- Hg2SSe [P-4m2]: DFT-PBE volume of the conventional unit cell 115.5 Å³, number of atoms in the cell 4
- SnMgO2 [P4/nmm]: rev-vdW-DF2 volume of the conventional unit cell 139.3 Å³, number of atoms in the cell 8
- Sn3SeTe2 [P-3m1]: DFT (r2SCAN) volume of the conventional unit cell 183.3 Å³, number of atoms in the cell 6, volume per atom 30.55 Å³
- Ba4CsO4 [Cmcm]: r2SCAN+rVV10 volume of the conventional unit cell 1108 Å³, number of formula units Z 4
- Y2TaPdS6 [Pnnm]: r2SCAN+rVV10 volume of the conventional unit cell 406.4 Å³, number of formula units Z 2
- PbScAlSnO6 [R3]: DFT-PBEsol volume of the conventional unit cell (hexagonal axes, 30 atoms) 358.3 Å³
- ZnCuMgO3 [P3m1]: DFT-PBEsol volume of the conventional unit cell 69.51 Å³, number of formula units Z 1, volume per atom 11.58 Å³
- beta-bismuth tetratitanate: MACE-MPA-0 (machine-learned potential) volume of the conventional unit cell 432.8 Å³, number of formula units Z 2
- AuCaSi [P4/nmm]: hybrid DFT (HSE06) volume of the conventional unit cell 130.3 Å³, number of atoms in the cell 6
- magnesium tin nitride (MgSnN2) [P3m1]: r2SCAN+D3(BJ) volume of the conventional unit cell (4 atoms) 55.50 Å³
- potassium metathiosilicate (K2SiS3) [C2/m]: r2SCAN+rVV10 volume of the conventional unit cell 636.0 Å³, number of formula units Z 4
- MoNb [Pm-3m]: PET-MAD-S 1.6 (machine-learned potential) volume of the conventional unit cell (2 atoms) 33.71 Å³
- CuRhMoW [Pmmm]: DFT (LDA) volume of the conventional unit cell 54.63 Å³, number of formula units Z 1, volume per atom 13.66 Å³
- Ti5CrMn6 [Immm]: DFT (r2SCAN) volume of the conventional unit cell 302.5 Å³, number of formula units Z 2, volume per atom 12.60 Å³
- Ga2Ti2La [I4/mmm]: PET-OMat-S (machine-learned potential) volume of the conventional unit cell 214.1 Å³, number of atoms in the cell 10
- Cs2Ge2Se5 [P21/c]: r2SCAN+rVV10 volume of the conventional unit cell (72 atoms) 2656 Å³
- Al6GaBN8 [P3m1]: DFT (r2SCAN) volume of the conventional unit cell (Z = 1) 160.2 Å³, volume per atom 10.01 Å³
- Pt3ZnCu4O8 [C2/m]: r2SCAN+U volume of the conventional unit cell (Z = 2) 374.7 Å³
- LiScAlBiO6 [R3]: DFT (r2SCAN) volume of the conventional unit cell (hexagonal axes, Z = 3) 328.8 Å³, volume per atom 10.96 Å³
- PdGeSi [P4/nmm]: MACE-MPA-0 (machine-learned potential) volume of the conventional unit cell (6 atoms) 100.3 Å³
- cubic strontium molybdenum trioxide [Pm-3m]: DFT (r2SCAN) volume of the conventional unit cell 63.35 Å³, number of formula units Z 1, volume per atom 12.67 Å³
- ZrHfC2 [Pmmn]: MACE-MPA-0 (machine-learned potential) volume of the conventional unit cell 103.2 Å³, number of formula units Z 2
- CoCaCO2 [P4/mmm]: CHGNet 0.3.0 (machine-learned potential) volume of the conventional unit cell (5 atoms) 52.97 Å³, volume per atom 10.59 Å³
- CsSiCl3 [R3m]: DFT (r2SCAN) volume of the conventional unit cell (hexagonal axes, Z = 3) 495.3 Å³